compound & symmetry & system & method & remark & result \\
\hline
amorphous Ge43As9Te25Se23 & - & - & r2SCAN+rVV10 & a learned potential made the glass; this method failed its lab check; its conductivities tend to be low & thermal conductivity (Allen-Feldman, 300 K) 0.168 W/m·K; α(300 K) 0.122 mm²/s \\
ScCuAgGa & F-43m & - & DFT (r2SCAN) & - & reflectance trough wavelength 460 nm; reflectivity at the dip 41 % \\
orthorhombic Na3BaSr2As2P & No. 38 & - & r2SCAN+rVV10 & - & average volume per atom 27.2 A^3/atom \\
orthorhombic Cu3PSe2S2 & No. 31 & Cu self-interstitial (Cu_i), in the growth environment that most promotes this defect & r2SCAN with HSE06 band edges & - & defect formation energy of the +1 charge state for E_F at the valence band edge 0.81 eV; defect formation energy of the 0 charge state for E_F at the valence band edge 1.67 eV; defect formation energy of the -1 charge state for E_F at the valence band edge 2.73 eV \\
tetragonal CaYZn & No. 107 & - & DFT (r2SCAN) & - & net magnetization 0.00 Bohr magnetons per atom \\
Tl2AlF5 & Cmcm & - & DFT (r2SCAN) & - & maximum polar-mode LO frequency ω_LO 652 cm-1 \\
tetragonal Ti2MnAl & No. 123 & - & DFT (r2SCAN) & metallic, and in good metals electrons carry most of the heat & Pugh's ratio B/G 1.85; P-wave velocity V_P 7.19 km/s; shear wave velocity 4.03 km/s; average elastic wave velocity v_m 4.48 km/s; Θ_D 548 K; κ_ph,min 1.4 W/m·K \\
monoclinic Fe3O2F4 & No. 6 & - & r2SCAN+U & - & valence band edge splitting ΔE_v between spin channels 0.98 eV; E_CBM(opposite spin) − E_CBM 0.31 eV \\